Calculated properties

CdZn3Se4 [P-43m] by PBEsol, with HSE06's band energies → ambipolar mobility 112 cm² V⁻¹ s⁻¹